Computed values

1. Bi<sub>2</sub>NiCrO<sub>6</sub> [P2<sub>1</sub>/c]: r²SCAN+U DOS at E<sub>F</sub> 0.21 per eV per atom
2. tetragonal MnPd(001) deposited on rhombohedral CuAlO<sub>2</sub>(01-12): r²SCAN+rVV10 (remark: this method failed a lab check: work of separation) interface separation energy 1.46 J/m²
3. (1 1 0) cubic Pb<sub>2</sub>ScTaO<sub>6</sub> surface: DFT (r2SCAN) surface energy σ 1.06 J/m²
4. Sr<sub>4</sub>Al<sub>6</sub>O<sub>12</sub>Te sodalite, valence-band holes: r²SCAN + spin-orbit coupling (remark: The holes are so heavy that they may hop rather than move in bands, which the calculation assumes) 600 K Seebeck coefficient when doped to 1e+18 carriers per cubic centimeter 780 μV K⁻¹, 600 K Seebeck coefficient when doped to 1e+19 carriers per cubic centimeter 581 μV K⁻¹, 600 K Seebeck coefficient when doped to 1e+20 carriers per cubic centimeter 382 μV K⁻¹, 600 K Seebeck coefficient when doped to 1e+21 carriers per cubic centimeter 176 μV K⁻¹
5. Co2PdPtNi8 [C2/m]: r²SCAN+rVV10 formation energy -0.01 eV per atom
6. C<sub>3</sub>H<sub>10</sub>ClNO<sub>3</sub> [P2<sub>1</sub>2<sub>1</sub>2<sub>1</sub>]: r²SCAN+rVV10 c-axis hole mass m<sub>h</sub>,c 4.7 m0, hole effective mass along the a axis 11 m0
7. Ti<sub>2</sub>SnO<sub>6</sub> [P-31m], substitutional iron on the tin site (Fe<sub>Sn</sub>): the study of a defect (r²SCAN, against HSE06's band edges) energy of formation of the defect with the Fermi energy at the gap centre, in the growth limit that favours it 1.13 eV
8. BiAsSe<sub>3</sub> [P2<sub>1</sub>/m]: r²SCAN+rVV10 (remark: has imaginary modes) wavenumber of the most imaginary phonon mode -88 cm⁻¹, highest phonon frequency ω<sub>max</sub> 252 cm⁻¹, frequency of the highest longitudinal optical (LO) mode at the Γ point 252 cm⁻¹
9. CH<sub>7</sub>CuN<sub>9</sub> [C2/c]: r²SCAN+rVV10 ΔE<sub>hull</sub> 209 meV per atom, cohesive energy 3.97 eV per atom, crystallographic density D<sub>x</sub> 2.16 g/cm³
10. Mg2Cd2Te3Se [C2], Mg vacancy: DD-RSH-CAM (remark: further charges may be stable) charge-state transition level (-1/-2) referenced to the VBM 1.25 eV, charge-state transition level (-1/-2) under the CBM 1.63 eV
11. CaRh<sub>2</sub>Al<sub>9</sub> [P6/mmm]: DFT (r2SCAN) maximum ρλ over the transport axes 37.0 ×10⁻¹⁶ Ω m²
12. spinel MgSc<sub>2</sub>Te<sub>4</sub>: r²SCAN+rVV10 1D u<sub>rms</sub>(Mg) at 298 K 0.122 Å, 1D u<sub>rms</sub>(Sc) at 298 K 0.119 Å, 1D u<sub>rms</sub>(Te) at 298 K 0.113 Å
13. CaNi<sub>2</sub>Sn<sub>2</sub> [I4/mmm]: DFT (r2SCAN) Im ε<sub>inter</sub> at ħω = 3 eV 11, Im ε<sub>inter</sub> at ħω = 5 eV 6.8
14. HfGa<sub>2</sub>Al<sub>6</sub> [C2/m]: DFT (r2SCAN) size of the Ga NMR quadrupolar coupling C<sub>Q</sub> 25.4 MHz, Ga NQR frequency ν<sub>NQR</sub> (highest line) 12.8 MHz
15. Ca<sub>3</sub>Hf<sub>2</sub>TiAs<sub>6</sub> [C2/m]: DFT (r2SCAN) perceptual lightness L* 67, CIELAB a* 7, b* coordinate in CIELAB colour space 2, C* (CIELAB color) 7
16. PdV<sub>2</sub>Te<sub>6</sub> [C2/m], nanosheet, number of layers: 2: r²SCAN+D3(BJ) cleavage energy E<sub>cl</sub> 0.50 J/m²